Simulation summary

cubic BaF₂ (space group Fm3̄m, cubic) was studied in revPBE, where its E_form equals -3.78 eV per atom. Measurements on it find a formation enthalpy of -1207.1 kJ/mol (298 K).
CaP (space group P-6m2) was studied in r2SCAN shifted to the HSE06 gap, where its calculated optical absorption onset relative to Eg equals 1.15 eV, its energy at which direct absorption first reaches 10 per micrometre equals 2.26 eV, its absorption coefficient at 589 nm from direct transitions equals 1.0 per μm and its η_max of an ideal 0.5 μm thick solar cell (direct transitions only) equals 8.5 %.
Mn2Ir5Rh5 (space group Pmmm) (+4.5% shear strain between [010] and [100]) was studied in r2SCAN, where its calculated bandgap equals 0.00 eV.
Within r2SCAN, Ti₃Ni₄Bi₄ (space group I4̄2m, tetragonal) (calculated at 600 K) is found to have a lattice component of thermal conductivity (κl) of 3.7 W/m-K, an isotopically pure κph of 3.8 W/m-K, a κ_lat (grain size 100 nm) of 2.4 W/m-K, a lattice contribution to the thermal diffusivity of 1.8 mm²/s, a volumetric specific heat at constant volume of 2.08 MJ/(m³ K) and an anharmonic phonon linewidth as a percentage of phonon frequency (weighted by heat capacity) of 1.1.
Within r2SCAN+rVV10, Pd7Ag2 (space group P-31m) is found to have a density of 11.66 g/cc, a formation energy ΔEcp relative to the most competing phases of 13 meV per atom, an E_coh per atom of 4.17 eV per atom and a Fermi-level density of states of 1.17 per eV per atom.
SiN2 (space group Pa-3) (+2.4% biaxial strain in the (001) plane) was studied in HSE06+BSE, where its BSE refractive index at 589 nm equals 2.378.
Within r2SCAN, CaZn₅Al₇ (space group Imm2, orthorhombic) is found to have a Ca 3d partial density of states at the Fermi level per eV per Ca atom of 0.33, a Zn 3d partial density of states at the Fermi level per eV per Zn atom of 0.017 and an Al 3p partial density of states at the Fermi level per eV per Al atom of 0.28.
Within r2SCAN+rVV10 with HSE06 band edges, Br on the Se site in Ba₂P₂Se₆ (space group P2₁/c, monoclinic) (crystallographic site 4e at (0.33, 0.52, 0.26), synthesis conditions most favoring the defect) is found to have a formation energy E_f of the defect with charge +1 for a Fermi level at the top of the valence band of -0.12 eV, a formation energy E_f of the defect with charge 0 for a Fermi level at the top of the valence band of 1.29 eV and a formation energy E_f of the defect with charge -1 for a Fermi level at the top of the valence band of 2.88 eV.
MgCO₃ (space group P321, trigonal) was studied in r2SCAN (remark: signs depend on the cell's orientation), where its Pockels tensor component r11 equals -0.45 pm/V and its Pockels tensor component r41 equals 0.34 pm/V.
glassy Si₀.₂₄C₀.₅₂N₀.₁₄O₀.₁ (mass density 2.413 g cm⁻³) was studied in r2SCAN+rVV10 (remark: a learned potential made the glass), where its P equals -2.4 GPa.
Within r2SCAN+U, Ni₂Co(PO₄)₂ (space group P2₁, monoclinic) is found to have a bulk modulus B0 of 109 GPa.
Within r2SCAN, HgCdO2 (space group C2/m) (at 300 K) is found to have a median speed of heat-carrying phonons along the lowest-κ direction of 1.3 km s⁻¹ and a median heat-carrier lifetime in the least thermally conductive direction of 25 ps.
Within r2SCAN+rVV10, SiS2 (space group C2) is found to have a hole eff. mass (11° from a) of 1.1 m0, a mh* (∥ b) of 1.8 m0 and a hole effective mass mh* at 11° from the (001) normal of 3.5 m0.
Within LAK, TaTiN (space group P4/nmm, tetragonal) is found to have a D(E) averaged from about 0.2 eV below to about 0.2 eV above EF of 0.622 states/eV per atom.
Within MACE-MPA-0 (machine-learned potential), InAlPSb (space group R3m) (+2.4% uniaxial strain along [1-100]) is found to have a cell volume per atom of 28.0 Å3/atom.
Sr₂ZnBiN (space group P2₁/m, monoclinic) was studied in r2SCAN+rVV10, where its RMS atomic displacement (Sr, a axis, 298 K) equals 0.098 Å, its Sr rms displacement from equilibrium along b, ⟨u_b²⟩^(1/2), at 298 K equals 0.102 Å, its 298 K rms displacement ⟨u_c²⟩^(1/2) of strontium atoms equals 0.098 Å, its RMS atomic displacement (Zn, a axis, 298 K) equals 0.091 Å, its Zn rms displacement from equilibrium along b, ⟨u_b²⟩^(1/2), at 298 K equals 0.096 Å and its 298 K rms displacement ⟨u_c²⟩^(1/2) of zinc atoms equals 0.123 Å.